DFT results

Zn5TeSe4(001) [I-4m2, tetragonal] (outermost layer a half layer of Zn, subsurface Se, Zn, Se, Zn, Se, Zn and Te and, on the other side, outermost layer a half layer of Zn, subsurface Se, Zn and Te) was studied in r2SCAN, where its mean specific surface energy equals 0.57 J m-2 and its mean surface stress (fxx + fyy)/2 (tension positive) equals -0.2 N/m.

Within r2SCAN+rVV10, the (11-1) surface of Cu2CdGeTe2Se2 [C2] (ending in CuSe over CuTe and, on the other side, ending in Ge over CdTeSe) is found to have a mean specific surface energy of 0.57 J m-2 and a mean surface stress (fxx + fyy)/2 (tension positive) of 0.6 N/m.

The (103) surface of La2Sc2Sn2O [I4/mmm] (ending in ScO over Sn and, on the other side, ending in Sn over La2Sc) was studied in r2SCAN, where its mean specific surface energy equals 1.18 J m-2 and its mean surface stress (fxx + fyy)/2 (tension positive) equals 0.8 N/m.

Within r2SCAN, Heusler ScPd2In(111) [Fm-3m, cubic] (outermost layer Pd, subsurface In and, on the other side, outermost layer Sc, subsurface Pd) is found to have a mean specific surface energy of 1.46 J m-2 and a mean surface stress (fxx + fyy)/2 (tension positive) of 1.3 N/m.

Within r2SCAN, the (0001) facet of zirconium nickel arsenide Zr2NiAs2 [P63/mmc, hexagonal] (outermost layer Zr, subsurface As and, on the other side, outermost layer NiAs, subsurface Zr) is found to have a mean specific surface energy of 2.11 J m-2 and a mean surface stress (fxx + fyy)/2 (tension positive) of -0.1 N/m.

Within r2SCAN, the (10-10) facet of chromium nitride CrN [P-6m2, hexagonal] (outermost layer N, subsurface Cr and, on the other side, outermost layer Cr, subsurface N) is found to have a mean specific surface energy of 1.94 J m-2 and a mean surface stress (fxx + fyy)/2 (tension positive) of -0.7 N/m.

The (01-12) surface of MgNi4O8 [R-3m] (ending in O over Ni2O2 and, on the other side, ending in 2 O over MgNi2) was studied in r2SCAN+U, where its mean specific surface energy equals 1.09 J m-2, its filled surface-state position with respect to the VB maximum equals 0.27 eV, its surface LUMO depth below the bulk conduction band minimum equals 0.28 eV and its mean surface stress (fxx + fyy)/2 (tension positive) equals 1.7 N/m.

The (100) facet of lead aluminum oxide PbAl2O4 [Ama2, orthorhombic] (outermost layer AlO, subsurface O and, on the other side, outermost layer PbO, subsurface AlO) was studied in r2SCAN, where its mean specific surface energy equals 1.04 J m-2, its filled surface-state position with respect to the VB maximum equals 0.76 eV and its mean surface stress (fxx + fyy)/2 (tension positive) equals -0.1 N/m.